r²SCAN predicts that tetragonal BeMgP4Si2 (I-4) has an electron-phonon coupling strength calculated with r2SCAN at a hole concentration of 0.1 per atom of 0.86, an Allen–Dynes log-average phonon frequency (0.1 holes/atom, r2SCAN) of 20.8 meV, a r2SCAN superconducting transition temperature from anisotropic theory with 0.1 holes per atom of 13.6 K and a r2SCAN superconducting transition temperature at a doping of 0.1 holes per atom of 12.5 K.